Calculated properties

Task: estimate the r2SCAN+U result for triclinic BaCr2P4O14 in P-1, #2.
Answer: energy given off in reacting with ice 0.04 eV per molecule